First-principles data

## VP2O7 (Cm)
PBE results
net magnetic moment: 0.00 μB/formula unit

## Mo$_{3}$Cs$_{2}$O$_{10}$ (#15)
HSE06 results
net magnetic moment: 0.00 μB/formula unit

## Mn3AgAs (P-4m2)
LDA results
net magnetic moment: 0.00 μB/formula unit

## Sr$_{4}$Ba$_{3}$Ge$_{13}$ (#63)
r2SCAN results
net magnetic moment: 0.00 μB/formula unit

## IrMo (#187)
r2SCAN results
net magnetic moment: 0.00 μB/formula unit

## MoScN$_{2}$ (#194)
r2SCAN results
net magnetic moment: 0.00 μB/formula unit

## metaboric acid (#31)
r2SCAN results
net magnetic moment: 0.00 μB/formula unit

## Sb$_{4}$AsTe$_{7}$ (#164)
rev-vdW-DF2 results
net magnetic moment: 0.00 μB/formula unit

## MnK$_{5}$O$_{4}$ (#31)
PBE+U results
remark: another spin order may be lower
net magnetic moment: 4.0 μB/formula unit

## Co$_{2}$Ba$_{2}$O$_{5}$ (#62)
r2SCAN+U results
net magnetic moment: 0.00 μB/formula unit

## Rb2ZnGeO4 (Cmc21)
r2SCAN results
net magnetic moment: 0.00 μB/formula unit

## Mn2GaC (C2/m)
r2SCAN results
remark: another spin order may be lower
net magnetic moment: 4.93 μB/formula unit

## NbCoO$_{3}$ (#148)
revPBE0 results
net magnetic moment: 0.00 μB/formula unit

## HgLi$_{2}$Br$_{4}$ (#227)
r2SCAN+rVV10 results
net magnetic moment: 0.00 μB/formula unit

## In$_{5}$AlMn$_{2}$Ba$_{2}$ (#139)
HSE06 results
remark: not the ground state
net magnetic moment: 4.64 μB/formula unit

## InAuSr (#62)
r2SCAN results
net magnetic moment: 0.00 μB/formula unit

## NiAs-type chromium arsenide (#194)
LDA results
remark: other calculations of this phase find no net moment
net magnetic moment: 2.09 μB/formula unit

## InCsS$_{2}$ (#15)
r2SCAN results
net magnetic moment: 0.00 μB/formula unit

## Ca2AlO4 (I4/mmm)
r2SCAN+rVV10 results
net magnetic moment: 1.00 μB/formula unit

## Li$_{7}$B$_{2}$N$_{7}$ (#8)
r2SCAN results
net magnetic moment: 0.00 μB/formula unit

## CaLuC4 (#141)
r2SCAN results
net magnetic moment: 0.00 μB/formula unit

## dicesium potassium hexacyanoferrate(III) (#14)
r2SCAN results
net magnetic moment: 1.00 μB/formula unit

## Th3In2C (Cmmm)
r2SCAN results
net magnetic moment: 0.00 μB/formula unit

## HfZnO$_{3}$ (#161)
r2SCANh results
net magnetic moment: 0.00 μB/formula unit

## Li2AlCrS4 (P2/c)
PBE results
net magnetic moment: 0.00 μB/formula unit

## Ti$_{2}$GdB$_{6}$ (#51)
PBE results
net magnetic moment: 0.00 μB/formula unit

## Sc$_{3}$CO$_{2}$ (#71)
r2SCAN results
net magnetic moment: 0.00 μB/formula unit

## Zn$_{2}$SbFe$_{3}$O$_{8}$ (#166)
r2SCAN results
remark: another spin order may be lower
net magnetic moment: 13.00 μB/formula unit

## Fe$_{4}$O$_{3}$F$_{5}$ (#38)
r2SCAN results
remark: another spin order may be lower
net magnetic moment: 0.79 μB/formula unit

## cadmium metaphosphate (#15)
r2SCAN results
net magnetic moment: 0.00 μB/formula unit

## Gd3Ag2ZnGa8 (Immm)
PBE+U results
remark: another spin order may be lower
net magnetic moment: 21.7 μB/formula unit

## CuCoLi$_{2}$O$_{4}$ (#119)
PBEsol results
remark: another spin order may be lower
net magnetic moment: 1.18 μB/formula unit